Computed values

When NbPt5Zn [No. 123] is calculated with r²SCAN, the ε″ (interband, 3 eV) is 32 and the ε″ (interband, 5 eV) is 7.3.
We ran HSE06 + spin-orbit coupling on conduction electrons in ordered PbZr0.75Ti0.25O3 [No. 107] and found that its thermoelectric power (TEP) at 900 K with doping of 1e+18 per cubic centimetre is -506 μV/K, its thermoelectric power (TEP) at 900 K with doping of 1e+19 per cubic centimetre is -310 μV/K and its thermoelectric power (TEP) at 900 K with doping of 1e+20 per cubic centimetre is -136 μV/K.
We ran r2SCAN with HSE06 band edges on F_{O} in BaY2O4 [No. 62] (Wyckoff 4c, x = 0.38, y = 0.25, z = 0.52, in the chemical potential limit that most favors the defect) and found that its formation energy (charge +1, Fermi level at VBM) is -3.52 eV and its formation energy (charge 0, Fermi level at VBM) is 1.29 eV.
We ran r2SCAN+U on CaV3O6 [P21/c] and found that its ΔHf is -2.74 eV atom⁻¹.
We ran HSE on Y_{Si} in a-Si36.36N18.18O45.45 (at.%) (remark: this method missed its lab check in oxides; a learned potential made the glass; HSE06 spreads holes too much in silica; only 3 of 6 sites gave a value) and found that its std. dev. over sites, vertical level vs. VBM, -1 → 0 is 0.23 eV.
We ran r²SCAN on Sc2Pt2Al3Ge [No. 8] and found that its free-carrier plasma frequency is 3.47 eV, its Fermi velocity vF (rms) is 5.64 ×10⁵ m/s, its resistivity–mean free path product (ρλ) is 25.3 ×10⁻¹⁶ Ω m², its min. plasma freq. is 2.32 eV, its max. plasma freq. is 4.27 eV and its ρλ along the most favorable axis is 17.1 ×10⁻¹⁶ Ω m².
We ran r²SCAN on Mg2InC [No. 147] and found that its volume is 21.2 Å3/atom.
We ran GGA-PBEsol on a (1 1 0)-oriented surface of Zn4B6O13 [No. 217] and found that its surface ionization potential (IP) is 6.02 eV.
When Fe3Pt2Ni [No. 123] is calculated with r²SCAN, the volume is 13.1 Å3/atom.
When Tl3CuF6 [I4/mmm] is calculated with r2SCAN+U, the electric field gradient Vzz at Cu is -21.7 ×10²¹ V/m², the ηQ(Cu) is 0.00, the magnitude of CQ(Cu) is 115 MHz and the highest Cu NQR frequency is 57.7 MHz.
When TaMn2 [No. 227] is calculated with r²SCAN (remark: With all its spins parallel, the crystal lies 27 meV per spin above this order in r2SCAN, which is far less than in the model. So its spins don't follow the model, and none of these values can be relied on), the average on-site plus induced spin moment μs per Mn is 1.76 μB.
When La2RuCu [No. 11] is calculated with r²SCAN, the electric field gradient Vzz at Ru is -6.52 ×10²¹ V/m², the ηQ(Ru) is 0.44, the magnitude of CQ(Ru) is 72.5 MHz, the highest Ru NQR frequency is 21.0 MHz, the electric field gradient Vzz at Cu is 5.54 ×10²¹ V/m² and the ηQ(Cu) is 0.21.
We ran r²SCAN on Rh5Zn2InB2 [No. 127] and found that its volume-normalized absorption cross section of a small nanosphere in water (400–700 nm) is 17 μm²/μm³ and its volume-normalized absorption cross section of a small nanosphere in water (700–1350 nm) is 6.6 μm²/μm³.
We ran r²SCAN on Hf2Ag3Au [No. 99] and found that its worst-axis resistivity scaling figure of merit ρ0 × λ is 64.9 ×10⁻¹⁶ Ω m².
We ran r²SCAN on HfPd2Zn [Fm-3m] and found that its lightness in the CIE L*a*b* color space is 64, its colour parameter a* is 13, its CIELAB yellow-blue coordinate b* is -1 and its C* is 13.
When CeNiP2 [No. 119] is calculated with r²SCAN, the real part of the dielectric function at 633 nm is 3.7 and the ε″(633 nm) is 19.
We ran r²SCAN on Zr3Ti13 [Amm2] and found that its lightness in the CIE L*a*b* color space is 83, its colour parameter a* is 1, its CIELAB yellow-blue coordinate b* is 3 and its C* is 3.
We ran r²SCAN on Ir3Ga [No. 44] and found that its DOS at EF with SOC is 0.75 per eV per atom.
We ran r2SCAN+U on HoCrO4 [No. 98] and found that its Curie temperature excluding 4f moments is 45 K, its mean-field ordering temperature excluding 4f moments is 64 K, its Curie–Weiss temperature excluding 4f moments is 64 K, its width of the magnon spectrum is 63 meV, its spin-wave stiffness is 97 meV Å² and its magnetic exchange stiffness (Aex) is 0.50 pJ/m.
We ran r²SCAN on Ni2Rh5Pt [I4/mmm] and found that its spectral extent of optical hyperbolicity is 0.00 eV and its mean imaginary dielectric constant ε₂ due to interband transitions at wavelengths of 800 to 2500 nm is 71.
We ran r²SCAN on Ag3PSe4 [No. 121] (remark: signs depend on the cell's orientation) and found that its nonlinear optical coefficient d14 is -72.6 pm/V.
We ran r²SCAN on BaEuZn2O2Se2 [No. 156] and found that its electric field gradient Vzz at Ba is 9.82 ×10²¹ V/m², its ηQ(Ba) is 0.00, its magnitude of CQ(Ba) is 56.0 MHz, its highest Ba NQR frequency is 28.0 MHz, its electric field gradient Vzz at Eu is 19.4 ×10²¹ V/m² and its ηQ(Eu) is 0.00.
When hole transport in K2(HCO3)F·H2O [No. 11] is calculated with r2SCAN + spin-orbit coupling (remark: The holes are so heavy that they may hop rather than move in bands, which the calculation assumes), the thermoelectric power (TEP) at 900 K with doping of 1e+18 per cubic centimetre is 828 μV/K, the thermoelectric power (TEP) at 900 K with doping of 1e+19 per cubic centimetre is 629 μV/K, the thermoelectric power (TEP) at 900 K with doping of 1e+20 per cubic centimetre is 430 μV/K and the thermoelectric power (TEP) at 900 K with doping of 1e+21 per cubic centimetre is 227 μV/K.
We ran r2SCAN+U on Rb3Cu2F7 [No. 139] and found that its energy above the ground-state hull is 24 meV per atom and its ρ is 4.60 g cm⁻³.